Sn4SeS3 (Pm, monoclinic)
functional: r2SCAN and r2SCAN+rVV10
remark: signs depend on the cell's orientation
electrons' part of the Pockels coefficient (r33): 0.35 pm/V
electrons' part of the Pockels coefficient (r11): -0.18 pm/V
electrons' part of the Pockels coefficient (r62): -0.29 pm/V
electrons' part of the Pockels coefficient (r21): -0.25 pm/V
electrons' part of the Pockels coefficient (r13): -0.06 pm/V
electrons' part of the Pockels coefficient (r23): -0.13 pm/V

Ag2CdZn3Ga2S8 (P1, triclinic)
functional: DFT (r2SCAN)
remark: signs depend on the cell's orientation
electrons' part of the Pockels coefficient (r11): -1.80 pm/V
electrons' part of the Pockels coefficient (r31): 0.64 pm/V
electrons' part of the Pockels coefficient (r21): 0.69 pm/V
electrons' part of the Pockels coefficient (r62): 0.67 pm/V
electrons' part of the Pockels coefficient (r53): 0.63 pm/V
electrons' part of the Pockels coefficient (r23): -0.33 pm/V

Li3GaSiO5 (Pna21, orthorhombic)
functional: DFT (r2SCAN)
remark: signs depend on the cell's orientation
electrons' part of the Pockels coefficient (r33): 0.30 pm/V
electrons' part of the Pockels coefficient (r42): -0.08 pm/V
electrons' part of the Pockels coefficient (r23): -0.08 pm/V
electrons' part of the Pockels coefficient (r51): 0.07 pm/V
electrons' part of the Pockels coefficient (r13): 0.08 pm/V

Hg2GeSe4 (I-4, tetragonal)
functional: r2SCAN and r2SCAN+rVV10
remark: signs depend on the cell's orientation
electrons' part of the Pockels coefficient (r63): -5.15 pm/V
electrons' part of the Pockels coefficient (r41): -5.55 pm/V
electrons' part of the Pockels coefficient (r51): 1.79 pm/V
electrons' part of the Pockels coefficient (r13): 1.66 pm/V

thallium vanadium sulfide (Tl3VS4) (I-43m, cubic)
functional: r2SCAN and r2SCAN+rVV10
remark: signs depend on the cell's orientation
electrons' part of the Pockels coefficient (r41): -1.27 pm/V

Zn3MoN4 (Pmn21)
functional: DFT (r2SCAN)
remark: signs depend on the cell's orientation
electrons' part of the Pockels coefficient (r51): -1.31 pm/V
electrons' part of the Pockels coefficient (r13): -1.38 pm/V
electrons' part of the Pockels coefficient (r33): 1.87 pm/V
electrons' part of the Pockels coefficient (r23): -1.43 pm/V
electrons' part of the Pockels coefficient (r42): -1.31 pm/V

Ca5(BO3)3F (Cm)
functional: DFT (r2SCAN)
remark: signs depend on the cell's orientation
electrons' part of the Pockels coefficient (r13): 0.37 pm/V
electrons' part of the Pockels coefficient (r11): 0.18 pm/V
electrons' part of the Pockels coefficient (r33): 0.01 pm/V
electrons' part of the Pockels coefficient (r51): 0.38 pm/V
electrons' part of the Pockels coefficient (r31): 0.06 pm/V
electrons' part of the Pockels coefficient (r42): -0.31 pm/V

magnesium zinc oxide MgZnO2 (P3m1, trigonal)
functional: DFT (r2SCAN)
remark: signs depend on the cell's orientation
electrons' part of the Pockels coefficient (r33): -2.37 pm/V
electrons' part of the Pockels coefficient (r51): 0.85 pm/V
electrons' part of the Pockels coefficient (r13): 0.84 pm/V
electrons' part of the Pockels coefficient (r22): -0.55 pm/V

sodalite-type Mg4P6N12S
functional: DFT (r2SCAN)
remark: signs depend on the cell's orientation
electrons' part of the Pockels coefficient (r41): -0.76 pm/V

BaSr3Sb2O (I4mm, tetragonal)
functional: r2SCAN and r2SCAN+rVV10
remark: signs depend on the cell's orientation
electrons' part of the Pockels coefficient (r33): 1.14 pm/V
electrons' part of the Pockels coefficient (r13): -0.91 pm/V
electrons' part of the Pockels coefficient (r51): -0.98 pm/V

PtGeSe (Pca21, orthorhombic)
functional: DFT (r2SCAN)
remark: signs depend on the cell's orientation
electrons' part of the Pockels coefficient (r23): -0.18 pm/V
electrons' part of the Pockels coefficient (r33): -1.23 pm/V
electrons' part of the Pockels coefficient (r51): 0.39 pm/V
electrons' part of the Pockels coefficient (r13): 0.39 pm/V
electrons' part of the Pockels coefficient (r42): -0.18 pm/V

Sr7H12Br2 (P-6)
functional: DFT (r2SCAN)
remark: signs depend on the cell's orientation
electrons' part of the Pockels coefficient (r11): -0.15 pm/V
electrons' part of the Pockels coefficient (r22): -0.12 pm/V

Se2O2F2 (C2, monoclinic)
functional: r2SCAN and r2SCAN+rVV10
remark: signs depend on the cell's orientation
electrons' part of the Pockels coefficient (r12): 3.39 pm/V
electrons' part of the Pockels coefficient (r22): 3.31 pm/V
electrons' part of the Pockels coefficient (r61): 4.79 pm/V
electrons' part of the Pockels coefficient (r32): -0.22 pm/V
electrons' part of the Pockels coefficient (r52): -1.17 pm/V
electrons' part of the Pockels coefficient (r63): -0.87 pm/V

barium calcium magnesium arsenide BaCaMgAs2 (Cmc21, orthorhombic)
functional: r2SCAN and r2SCAN+rVV10
remark: signs depend on the cell's orientation
electrons' part of the Pockels coefficient (r33): 2.05 pm/V
electrons' part of the Pockels coefficient (r23): -0.16 pm/V
electrons' part of the Pockels coefficient (r42): -0.17 pm/V
electrons' part of the Pockels coefficient (r13): 0.49 pm/V
electrons' part of the Pockels coefficient (r51): 0.49 pm/V

Se2S (P21, monoclinic)
functional: r2SCAN and r2SCAN+rVV10
remark: signs depend on the cell's orientation
electrons' part of the Pockels coefficient (r22): 3.33 pm/V
electrons' part of the Pockels coefficient (r63): 3.30 pm/V
electrons' part of the Pockels coefficient (r41): 2.08 pm/V
electrons' part of the Pockels coefficient (r52): 1.54 pm/V
electrons' part of the Pockels coefficient (r43): 0.20 pm/V
electrons' part of the Pockels coefficient (r61): 0.56 pm/V

Zn4Si2O7(OH)2·H2O (Imm2, orthorhombic)
functional: DFT (r2SCAN)
remark: signs depend on the cell's orientation
electrons' part of the Pockels coefficient (r13): -0.02 pm/V
electrons' part of the Pockels coefficient (r33): -0.37 pm/V
electrons' part of the Pockels coefficient (r42): 0.13 pm/V
electrons' part of the Pockels coefficient (r51): -0.02 pm/V
electrons' part of the Pockels coefficient (r23): 0.13 pm/V